Simulation summary

Compound & Functional & Remark & Static dielectric constant \\
\hline
(Ta2O5)0.527(TiO2)0.473 glass & r²SCAN & a learned potential made the glass & 24.052 \\
(HfO2)0.974(La2O3)0.026 glass & r²SCAN & a learned potential made the glass & 18.562 \\
amorphous Al51Ca27Ba22 oxynitride with 50% N & r²SCAN & a learned potential made the glass & 13.7 \\
amorphous Al93Ta7 oxide & r²SCAN & a learned potential made the glass & 9.020 \\
Ge42Te22Se12S24 glass (at.%) & r²SCAN & a learned potential made the glass & 16.411 \\
Si7As31Sb28Se34 glass (at.%) & r²SCAN & a learned potential made the glass & 24.202 \\
amorphous Ge26As19Sb14Se41 & r²SCAN & a learned potential made the glass & 17.939 \\
amorphous Si79Mg21 oxynitride with 58% N & r²SCAN & a learned potential made the glass & 7.844 \\